Calculated properties

r²SCAN predicts that LiNiUSe3 (space group P2_1/m) has a Ni–Se nearest-neighbor distance of 2.38 Å, a Li–Se nearest-neighbor distance of 2.63 Å and a U–Se nearest-neighbor distance of 2.83 Å.

r²SCAN gives Mg3Pt2AuGa3 (space group P-62m) a Pt–Ga nearest-neighbor distance of 2.58 Å, an Au–Ga nearest-neighbor distance of 2.69 Å and a Mg–Au nearest-neighbor distance of 2.80 Å.

r²SCAN predicts that Pd8Bi2Sb (space group C2/m) has a Pd–Sb nearest-neighbor distance of 2.68 Å and a Pd–Bi nearest-neighbor distance of 2.75 Å.

r²SCAN predicts that Ca2Rh2Sn (space group C2/c) has a shortest Rh–Rh bond length of 2.54 Å, a Rh–Sn nearest-neighbor distance of 2.64 Å and a Ca–Rh nearest-neighbor distance of 3.02 Å.

r²SCAN predicts that Pd14ZnAs (space group Amm2) has a Pd–As nearest-neighbor distance of 2.54 Å, a Pd–Zn nearest-neighbor distance of 2.57 Å and a shortest Pd–Pd bond length of 2.68 Å.

r²SCAN gives La2RuRh3P4 (space group P-4m2) a Rh–P nearest-neighbor distance of 2.35 Å, a Ru–P nearest-neighbor distance of 2.44 Å and a La–P nearest-neighbor distance of 3.11 Å.

r²SCAN gives CaAg2(CO3)2 (space group R-3) a C–O nearest-neighbor distance of 1.29 Å, a Ca–O nearest-neighbor distance of 2.32 Å and an Ag–O nearest-neighbor distance of 2.39 Å.

r²SCAN gives RaSr3Pb2 (space group Pmc2_1) a Sr–Pb nearest-neighbor distance of 3.34 Å and a Ra–Pb nearest-neighbor distance of 3.67 Å.